Calculated properties

Formula  Space group  System  Method  Harmonic vibrational heat capacity at 298 K calculated with r2SCAN [J/(mol K)]  measured
AgScS₂  R3m  element: Ag  r2SCAN+rVV10, harmonic, at constant volume  91.2  -
Ba2PtGaO2  P4/nmm  -  r2SCAN, harmonic, at constant volume  139.8  -
TiGe  Pnma  -  r2SCAN, harmonic, at constant volume  45.4  -
LaMg₂TaN₄  I4̄2m  -  r2SCAN, harmonic, at constant volume  151.2  -
LuAl  Pm3̄m  -  r2SCAN, harmonic, at constant volume  46.8  -
stannite copper cadmium tin sulphide (Cu2CdSnS4)  -  -  r2SCAN, harmonic, at constant volume  183.2  -
CaLaN4  C2  -  r2SCAN, harmonic, at constant volume  116.4  -
MgAl₂SiN₄  Pmn2₁  -  r2SCAN, harmonic, at constant volume  119.2  -
Ti₃CrAl₂  Cmmm  -  r2SCAN, harmonic, at constant volume  132.0  -
ordered Ga₀.₈₇₅Al₀.₁₂₅Bi  F4̄3m  -  r2SCAN+rVV10, harmonic, at constant volume  48.0  -
wurtzite CdS  P63mc  -  r2SCAN, harmonic, at constant volume  46.4  heat capacity 47.3 J/(mol K) (298 K)
GaGeO₃  P3̄1m  -  r2SCAN, harmonic, at constant volume  91.0  -
TiNb4C4  C2/m  -  r2SCAN, harmonic, at constant volume  162.9  -
HfTaSi  I4/mmm  -  r2SCAN, harmonic, at constant volume  68.1  -
BaS₂ (barium disulfide)  I4/mcm  element: Ba  r2SCAN, harmonic, at constant volume  69.6  -
RbSn3As3  Pnma  -  r2SCAN+rVV10, harmonic, at constant volume  168.0  -
In₆TeO₁₂  R3̄  -  r2SCAN, harmonic, at constant volume  367  -
Hf₃CdC₂  P6₃/mmc  -  r2SCAN, harmonic, at constant volume  123.0  -
HfTiAl  P6₃/mmc  -  r2SCAN, harmonic, at constant volume  68.4  -
Sc₄Rh₃Ir  Im3̄m  -  r2SCAN, harmonic, at constant volume  186.4  -
CaTi₃O₇  Pnma  -  r2SCAN, harmonic, at constant volume  201  -
La₂SnSb  R3̄m  -  r2SCAN, harmonic, at constant volume  98.0  -
Y₂PtSi₂  C2/m  -  r2SCAN, harmonic, at constant volume  115.5  -
Ca2PbSnSi2O10  P-1  -  r2SCAN, harmonic, at constant volume  285  -